compound  space group  case  theory  calculated surface gap [eV]
monoclinic Ag4P2S7(001)  C2/c  Ag termination above S  DFT-r2SCAN  2.19
hexagonal MnCsI3(11-20)  P6_3/mmc  a half layer of I termination above CsMnI  r2SCAN+U+rVV10  3.11